Computed values

compound	space group	functional	result
GaInPAs	Pmm2	PBEsol	unit-cell volume 95.83 Å³; number of formula units Z 1; volume per atom 23.96 Å³
MnS	P6_3/mmc	r2SCAN	cell volume (Z = 2) 68.04 Å³; volume per atom 17.01 Å³
Be5Se2Te3	I-4m2	PBEsol	unit cell volume 397.7 Å³; number of formula units Z 2
Ca2MgWO6	P2_1/c	r2SCAN	unit cell volume 231.2 Å³; number of formula units Z 2
Ta4Si3	I4/mmm	SevenNet-l3i5 (machine-learned potential)	cell volume 223.3 Å³; number of atoms in the cell 14; volume per atom 15.95 Å³
CdGe2O5	Pbam	r2SCAN	unit cell volume 343.7 Å³; number of atoms in the cell 32
CeTh2O6	P-3m1	PBEsol	volume of the unit cell 125.3 Å³; number of formula units Z 1
Hf3ZrO8	I-42m	r²SCAN+rVV10	volume of the unit cell 265.0 Å³; number of formula units Z 2
BaSr2CaPd	P4/mmm	PBEsol	conventional cell volume (5 atoms) 208.0 Å³; volume per atom 41.61 Å³
Sn2SiGe2	R3m	PBEsol	unit cell volume (hexagonal axes) 803.2 Å³; number of formula units Z 6; volume per atom 26.77 Å³
W3Te2Se4	Cmcm	r2SCAN	cell volume V (Z = 4) 854.3 Å³; volume per atom 23.73 Å³
Cd3TeO6	P2_1/c	PBEsol	cell volume V (Z = 2) 252.1 Å³
Mg3RhGa2	Immm	r2SCAN	unit cell volume (Z = 2) 214.2 Å³
AgGa(SeO3)2	P-3m1	r2SCAN	unit cell volume (10 atoms) 159.1 Å³
Fr3SnBr5	Pnma	r²SCAN+rVV10	unit cell volume (Z = 4) 1561 Å³; volume per atom 43.35 Å³
rock-salt AgBr	Fm-3m	revTPSS	volume of the unit cell (8 atoms) 189.9 Å³
CsRbCa2Sb2	P4mm	PBEsol	unit cell volume 244.4 Å³; number of atoms in the cell 6; volume per atom 40.73 Å³
Rb2Al2SeS3	Pm	PET-MAD-S 1.6 (machine-learned potential)	cell volume 262.5 Å³; number of formula units Z 1
chalcopyrite MgSiSb2	-	SevenNet-l3i5 (machine-learned potential)	volume of the unit cell 497.8 Å³; number of formula units Z 4; volume per atom 31.11 Å³
SrRuCdH6	R3m	PET-OMat-S+D3(BJ) (machine-learned potential)	cell volume V (hexagonal axes) 286.6 Å³; number of formula units Z 3; volume per atom 10.62 Å³
ZnIn2GeN4	I-42m	r²SCAN+rVV10	volume of the unit cell (Z = 2) 212.5 Å³
EuZr4S5	R-3m	r2SCAN	unit-cell volume (hexagonal axes) 576.0 Å³; number of atoms in the cell 30
AuNi	P4/nmm	MACE-MPA-0 (machine-learned potential)	conventional cell volume 58.38 Å³; number of atoms in the cell 4
ordered Sn0.25Ge0.25Si0.5O2	P1	MACE-MPA-0+D3(BJ) (machine-learned potential)	unit cell volume (12 atoms) 189.2 Å³; volume per atom 15.77 Å³